DFT results

* intermetallic SrRhSn₂ (space group Cmcm, #63): DFT (r2SCAN) nearest neighbours (Rh–Sn) 2.74 Å, nearest neighbours (Sr–Rh) 3.19 Å
* tantalum chromium aluminum carbide (Ta₂Cr₄Al₃C₃) (space group C2/c, #15): DFT (r2SCAN) electrons per atom (filled shells, Ta 5d) 3.8, band centre from the Fermi level (filled shells, Ta 5d) -3.45 eV, electrons per atom (filled shells, Cr 3d) 5.1, band centre from the Fermi level (filled shells, Cr 3d) -2.69 eV, electrons per atom (filled shells, Al 3p) 2.4, band centre from the Fermi level (filled shells, Al 3p) -3.94 eV
* intermetallic FeRhPdMn (space group I-4m2, #119), at a pressure of 9 GPa: r2SCAN-L net magnetic moment 0.05 μB/atom
* amorphous Si₄₄N₂₃H₃₃ (at.%, mass density 2.154 g cm⁻³): r2SCAN with HSE06's shift (remark: a learned potential made the glass; this method failed a lab check: refractive index) refractive index at 633 nm 2.593
* intermetallic MnFe₂Ni (11-20) (space group R-3m, #166), 4.9 Å slab: DFT-PBEsol (remark: doubtful) density of states within about 0.2 eV of the Fermi level 1.367 states/eV per atom, spin polarisation near the Fermi level -36.61 %, largest spin moment on one atom 2.731 μB
* Cu₂ZnGeSe₂S₂ (space group Pmn2₁, #31), holes in the valence band: r2SCAN + spin-orbit coupling (remark: The undoped crystal's own electrons and holes change the coefficient by 10 μV/K or more up to 10¹⁸ per cm³ at 600 K and up to 10¹⁹ at 900 K, and the second set's often at heavier doping and lower temperature too. Those values, of which some even have their sign reversed, hang on the gap, and on giving electrons and holes the same relaxation time. r2SCAN usually makes a gap too narrow. HSE06 gives these bands a gap of 1.45 eV) highest power factor over relaxation time (300 K) 6.4 ×10¹⁰ W/(m K² s), highest power factor over relaxation time (600 K) 20 ×10¹⁰ W/(m K² s), highest power factor over relaxation time (900 K) 35 ×10¹⁰ W/(m K² s)
* Ba3Ta2O8 (space group R-3m), (0001) surface, ending in Ba over 3 O, from the bulk band edges: hybrid DFT (HSE06) surface electron affinity -0.62 eV
* barium sulphite (space group Pm, #6): hybrid DFT (HSE06) electronic permittivity 2.85, refractive index 1.69, birefringence 0.041, reflectance below the gap 0.065, electronic polarisability 7.59 Å³ per formula unit